{"compound": "MgPtF6", "space_group": "R-3, no. 148", "method": "r2SCAN", "volume of the conventional unit cell (hexagonal axes) [Å³]": 294.0, "number of formula units Z": 3}
{"compound": "PbAs2Te4", "space_group": "R-3m, no. 166", "method": "LDA", "volume of the conventional unit cell (hexagonal axes) [Å³]": 590.5, "number of formula units Z": 3, "volume per atom [Å³]": 28.12}
{"compound": "Sc3Ge2S", "space_group": "Immm, no. 71", "method": "r2SCAN", "volume of the conventional unit cell [Å³]": 238.2, "number of atoms in the cell": 12, "volume per atom [Å³]": 19.85}
{"compound": "Mo4IrRhAl6", "space_group": "P-3m1, no. 164", "method": "r2SCAN", "volume of the conventional unit cell [Å³]": 173.7, "number of formula units Z": 1}
{"compound": "CoPO4", "space_group": "P3121", "method": "PBE", "volume of the conventional unit cell (Z = 3) [Å³]": 260.7, "volume per atom [Å³]": 14.48}
{"compound": "Ni3SnPbS2", "space_group": "R-3m, no. 166", "method": "SevenNet-0 (machine-learned potential)", "volume of the conventional unit cell (hexagonal axes) [Å³]": 364.5, "number of formula units Z": 3}
{"compound": "CdHgSe2", "space_group": "R-3m, no. 166", "method": "r2SCAN", "volume of the conventional unit cell (hexagonal axes, 12 atoms) [Å³]": 280.6}
{"compound": "Sn2SeTe", "space_group": "R-3m, no. 166", "method": "PBEsol", "volume of the conventional unit cell (hexagonal axes, 12 atoms) [Å³]": 343.2}
{"compound": "HfSeTe", "space_group": "P3m1, no. 156", "method": "rVV10", "volume of the conventional unit cell [Å³]": 86.16, "number of atoms in the cell": 3}
{"compound": "SnGeSeTe", "space_group": "R3m", "method": "PBEsol", "volume of the conventional unit cell (hexagonal axes) [Å³]": 314.7, "number of formula units Z": 3}
{"compound": "Y4HfZrN6", "space_group": "C2/m, no. 12", "method": "PBEsol", "volume of the conventional unit cell (24 atoms) [Å³]": 317.0, "volume per atom [Å³]": 13.21}
{"compound": "hexagonal La2O2S", "space_group": "P-3m1, no. 164", "method": "SevenNet-l3i5 (machine-learned potential)", "volume of the conventional unit cell [Å³]": 99.76, "number of atoms in the cell": 5}
{"compound": "MnCuP", "space_group": "Pnma, no. 62", "method": "PET-OMat-S (machine-learned potential)", "volume of the conventional unit cell [Å³]": 145.2, "number of atoms in the cell": 12}
{"compound": "WGe2", "space_group": "C2/m, no. 12", "method": "r2SCAN", "volume of the conventional unit cell (12 atoms) [Å³]": 203.8, "volume per atom [Å³]": 16.98}
{"compound": "Ti4CN3", "space_group": "Cmmm, no. 65", "method": "PET-OMat-S (machine-learned potential)", "volume of the conventional unit cell (Z = 2) [Å³]": 156.2}
{"compound": "Ti4NbGa3", "space_group": "I4/mmm, no. 139", "method": "MACE-MPA-0 (machine-learned potential)", "volume of the conventional unit cell (Z = 2) [Å³]": 259.5, "volume per atom [Å³]": 16.22}